Simulation summary

chalcopyrite silver aluminum diselenide by PBE -> unit cell volume (Z = 4) 404.3 Å³
RuSrSiO5 (C2/c) by r2SCAN -> unit cell volume 392.3 Å³, number of atoms in the cell 32
InLi2SbBr6 (R-3) by r2SCAN+rVV10 -> cell volume (hexagonal axes) 942.9 Å³, number of formula units Z 3, volume per atom 31.43 Å³
ZnErGe (P63/mmc) by r2SCAN -> unit cell volume (6 atoms) 117.5 Å³